CsOs2O6 (space group Fd-3m) was studied in DFT (PBE), where its unit cell volume (72 atoms) equals 1075 Å³. Within MS1, AuFrS (space group Cmcm) is found to have a unit cell volume (Z = 4) of 479.8 Å³. Ba4SbI5 (space group C2/m) was studied in PET-MAD-S 1.6 (machine-learned potential) (remark: doubtful), where its cell volume V equals 977.4 Å³ and its number of atoms in the cell equals 20. Zn4AuAg5 (space group C2) was studied in DFT (PBEsol), where its unit-cell volume (Z = 2) equals 310.2 Å³. FeRh5 (space group P4/mmm) was studied in SevenNet-0 (machine-learned potential), where its volume of the unit cell equals 83.20 Å³ and its number of formula units Z equals 1. Within DFT (PBEsol), Pd2Co3Fe3 (space group Fmmm) is found to have a unit cell volume (32 atoms) of 382.1 Å³. Within hybrid DFT (HSE06), ZnCuAgGeTe4 (space group I-4) is found to have a conventional cell volume (16 atoms) of 465.9 Å³ and a volume per atom of 29.12 Å³. Ir3RhCo4Al8 (space group P4/mmm) was studied in DFT (r2SCAN) (remark: doubtful), where its cell volume V (Z = 1) equals 200.1 Å³. Within rigid-ion Morse (force field), ordered Zr0.5Ti0.5O2 (space group Pmma) is found to have a cell volume V of 155.7 Å³ and a number of atoms in the cell of 12. Sn3PtSr (space group Fmm2) was studied in DFT (PBEsol), where its volume of the unit cell equals 515.6 Å³ and its number of formula units Z equals 4. A15 IrNb3 was studied in WC, where its unit cell volume (Z = 2) equals 133.9 Å³. Within PET-MAD-S 1.6 (machine-learned potential), Bi2LaO4Cl (space group P4/mmm) is found to have a volume of the conventional unit cell of 143.3 Å³ and a number of atoms in the cell of 8.